rhombohedral Ba2PdGa (R3m)
functional: r2SCAN+rVV10
V/N: 38.0 Å^3/atom

monoclinic Bi3AsS3 (P2_1/m)
functional: r2SCAN + spin-orbit coupling
remark: The undoped crystal's own electrons and holes change the coefficient by 10 μV/K or more up to 10¹⁹ per cm³ at 300 K, up to 10²⁰ at 600 K and up to 10²⁰ at 900 K, and the second set's often at heavier doping and lower temperature too. Those values hang on the gap, and on giving electrons and holes the same relaxation time. r2SCAN usually makes a gap too narrow. HSE06 gives these bands a gap of 0.05 eV
σ/τ (undoped, best-conducting axis, 300 K): 1.8 ×10¹⁸ per Ω m s
σ/τ (undoped, best-conducting axis, 600 K): 6.7 ×10¹⁸ per Ω m s
σ/τ (undoped, best-conducting axis, 900 K): 13 ×10¹⁸ per Ω m s
undoped σ/τ along the second-best conducting axis at room temperature: 1.1 ×10¹⁸ per Ω m s
undoped σ/τ along the second-best conducting axis at 600 K: 4.0 ×10¹⁸ per Ω m s
undoped σ/τ along the second-best conducting axis at 900 K: 8.4 ×10¹⁸ per Ω m s

tetragonal Cd2AgAu5 (I4/mmm)
functional: HSE06
density of states within about 0.4 eV of the Fermi energy: 0.242 states/eV per atom
maximum phonon frequency at Γ (simulation cell): 148.9 cm-1

orthorhombic BaCe2O4 (Pnma)
functional: r2SCAN
modulus of elasticity in shear: 45 GPa
elastic modulus: 117 GPa

NdTe2 (P4/nmm)
functional: r2SCAN+rVV10
remark: metallic, and in good metals electrons carry most of the heat
B/G: 2.20
longitudinal wave velocity: 3.71 km s⁻¹
v_t: 1.97 km s⁻¹
mean sound velocity v_m: 2.21 km s⁻¹
Debye temperature θ_D: 210 K
minimum lattice thermal conductivity: 0.44 W/(m·K)

tetragonal Nb3W4Mo (P4/mmm)
functional: PBEsol
lowest ω_opt(Γ) (< 0 if imaginary): 64.57 cm-1
basal-plane ρ_e-ph at room temperature: 3.940 μΩ-cm
phonon-induced electrical resistivity in the c direction at room temperature: 5.125 μΩ-cm
λ_ep: 0.226
electron mean free path at room temperature: 19.78 nm

YSiBrF4 (P21/m), (102) surface
functional: r2SCAN
surface energy: 0.23 J m⁻²

orthorhombic Y3Ag2Al3 (Cmcm)
functional: r2SCAN
real part of the dielectric function at 633 nm: -4.8
imaginary permittivity ε″ at 633 nm: 13

tetragonal MnGe2Te2F2 (P-4m2)
functional: r2SCAN
V_zz at the Mn nucleus: -2.76 ×10²¹ V/m²
quadrupole asymmetry parameter for manganese: 0.00
Mn quadrupolar coupling constant C_Q (absolute value): 22.0 MHz
frequency of the uppermost Mn NQR line: 6.60 MHz
V_zz at the Ge nucleus: 3.15 ×10²¹ V/m²
quadrupole asymmetry parameter for germanium: 0.02

orthorhombic Co2PdSiO4 (Fmm2)
functional: HSE06
calculated E_g: 0.99 eV

amorphous Hf–Al–O (20.8 at.% Hf, 15.1 at.% Al and 64.2 at.% O)
functional: r2SCAN+rVV10
remark: a learned potential made the glass; this method failed its lab check; its conductivities tend to be low
AF thermal conductivity at 600 K: 1.10 W/(m·K)

triclinic FeSnSe2O6 (P1)
functional: r2SCAN+U+rVV10
calculated E_g: 1.64 eV

tetragonal Ag4SbSe5 (I4/m)
functional: r2SCAN
plasma frequency ω_p: 3.71 eV
Fermi velocity v_F (rms): 4.88 ×10⁵ m/s
figure of merit ρ_0λ: 18.6 ×10⁻¹⁶ Ω m²
lowest free-carrier plasma energy: 3.07 eV
maximum plasma energy ħω_p: 4.72 eV
resistivity × MFP along the best axis: 12.5 ×10⁻¹⁶ Ω m²

rhombohedral ordered Cd0.8Zn0.2O (R3m), Si interstitial
functional: r2SCAN
ΔV on adding one Si atom: 8.4 Å^3
net cell magnetic moment change ΔM for one added Si atom: 0.00 μ_B

WMoTeS3 (P3m1)
functional: r2SCAN+rVV10
ΔE_f: -0.72 eV/atom

tetragonal CaAlGeF (P4/nmm)
functional: r2SCAN
pressure derivative of the band gap: 35.3 meV/GPa
calculated band gap volume deformation potential: -2.20 eV
calculated logarithmic volume derivative of the minimum direct bandgap: -2.22 eV
bulk modulus B: 62.3 GPa

tetragonal AgMgVO4 (I-4)
functional: r2SCAN
m_e* (DOS): 2.6 m_0
effective conduction band density of states (300 K): 1.1e+20 per cm³
energy separation between the two lowest conduction bands: 0.34 eV
hole eff. mass: 8.2 m_0
m*_DOS,h: 21 m_0
N_v at room temperature: 2.5e+21 per cm³

orthorhombic RbPtWO6 (Imma)
functional: r2SCAN
Fermi-level DOS projected onto Pt 5d orbitals (per eV per Pt atom): 0.75
Fermi-level DOS projected onto W 5d orbitals (per eV per W atom): 0.042
Fermi-level DOS projected onto O 2p orbitals (per eV per O atom): 0.30

rhombohedral NiPtF6 (R-3)
functional: r2SCAN+U
largest phonon frequency in the Brillouin zone: 645 cm-1
frequency of the uppermost LO branch as q → 0: 639 cm-1
average phonon wavenumber: 314 cm-1
first-moment Debye temperature: 602 K
width of the largest phonon bandgap: 168 cm-1
phonon zero-point energy E_ZP: 58.4 meV atom⁻¹

rhombohedral Be3CdSeTe3 (R3m)
functional: SevenNet-l3i5 (machine-learned potential)
lowest ω_opt(Γ) (< 0 if imaginary): 25.98 cm-1

trigonal Sc2Pd3Zn (P-3m1)
functional: r2SCAN
average Bader charge of Sc: 1.62 e
average Bader charge of Pd: -1.14 e
average Bader charge of Zn: 0.18 e

rhombohedral SrNiF6 (R-3m), (11-20) plane strained biaxially by -3%
functional: PBEsol
static dielectric constant κ: 11.4

monoclinic Bi3SbS3Te3 (Cm), P at the S position (next to 3 Bi), site fraction 1/9
functional: TASK
remark: doubtful: the moment doesn't fit the electron count, so bands are partly filled on this k-mesh
total spin magnetic moment of the cell: 0.765 μ_B
maximum atom-resolved spin moment: 0.075 μ_B

rhombohedral ordered LiMg0.5Zn0.5N (R3m)
functional: HSE06
calculated lowest direct bandgap: 2.63 eV